compound	symmetry	functional	MLIP ratio of the top to the bottom of the first phonon gap (1 if gapless)	zero-point energy from a machine-learned potential [meV atom⁻¹]	vibrational entropy at 298 K by a learned potential [J/(mol K)]
SrCu4O3	Cm, monoclinic	PET-MAD, harmonic, on a structure that the potential relaxed and DFT didn't	1.18	46.8	239.2